Simulation summary

compound & symmetry & theory & remark & K0 [GPa] \\
\hline
Co2GeS4 & I-42m, #121 & PET-OMat-S (machine-learned potential) & doubtful: it relaxed to a cell whose proportions differ from the given one's by over 8% & 41 \\